## Mg3V2O8 [R-3m]
derived from AMSET without the carriers' screening of phonons (r²SCAN's bands fitted to HSE06's, with spin-orbit coupling), and from the phonons' Boltzmann equation (r²SCAN) results
peak n-type ZT at 900 K with the lattice thermal conductivity scaled from 300 K: 0.030